First-principles data

With r2SCAN, we obtain for LaPt2Zn5 (Immm) an occupation n_3d per Zn atom of 10 and an occupied Zn 3d band center relative to the Fermi level of -7.36 eV.

With r2SCAN, we obtain for tetragonal lithium strontium osmium oxide (Li2SrOs2O7) (I4/mmm, tetragonal) an occupation n_5d per Os atom of 5.3, an occupied Os 5d band centre relative to the VBM of -4.97 eV, an occupation n_2p per O atom of 5.0 and an occupied O 2p band centre relative to the VBM of -4.36 eV.

Calculations on tetragonal Rh-Al compound RhAl2 (I4/mmm, tetragonal) with r2SCAN yield an occupation n_4d per Rh atom of 8.5, an occupied Rh 4d band center relative to the Fermi level of -3.31 eV, an occupation n_3p per Al atom of 2.1 and an occupied Al 3p band center relative to the Fermi level of -4.47 eV.

With r2SCAN, we obtain for IrSb3 (Im-3) an occupation n_5d per Ir atom of 8.1, an occupied Ir 5d band centre relative to the VBM of -3.43 eV, an occupation n_5s per Sb atom of 1.7, an occupied Sb 5s band centre relative to the VBM of -9.88 eV, an occupation n_5p per Sb atom of 3.2 and an occupied Sb 5p band centre relative to the VBM of -3.65 eV.